Computed values

BaAu$_{3}$Sn (space group I4mm, No. 107) by DFT (r2SCAN) => states at the Fermi level 0.48 per eV per atom
Rh$_{3}$CuGa$_{4}$ (space group I4/mmm, No. 139) by DFT (r2SCAN) => states at the Fermi level 0.29 per eV per atom
Ca$_{3}$Pd$_{4}$Ga$_{7}$ (space group C2/m, No. 12) by DFT (r2SCAN) => states at the Fermi level 0.34 per eV per atom
CaIn5Bi2 (space group Pbam) by r²SCAN+rVV10 => states at the Fermi level 0.33 per eV per atom
Nb5VRh2 (space group P-4m2) by DFT (r2SCAN) => states at the Fermi level 0.57 per eV per atom
SrLaPdAu (space group Amm2, No. 38) by DFT (r2SCAN) => states at the Fermi level 0.71 per eV per atom
Y$_{6}$As$_{3}$TeSe$_{2}$ (space group C2/m, No. 12) by r²SCAN+rVV10 => states at the Fermi level 0.35 per eV per atom
Pd$_{6}$Ag$_{2}$P (space group Fm$\bar{3}$m, No. 225) by DFT (r2SCAN) => states at the Fermi level 0.35 per eV per atom
Au4In3Sb (space group Pmm2) by DFT (r2SCAN) => states at the Fermi level 0.32 per eV per atom
CuNi$_{2}$Se$_{3}$ (space group P2$_{1}$/m, No. 11) by r²SCAN+rVV10 => states at the Fermi level 0.66 per eV per atom
ordered Hf$_{0.5}$Ti$_{1.5}$Rh (space group P4mm, No. 99) by DFT (r2SCAN) => states at the Fermi level 0.46 per eV per atom
AcCuGa$_{6}$ (space group P4/mmm, No. 123) by DFT (r2SCAN) => states at the Fermi level 0.20 per eV per atom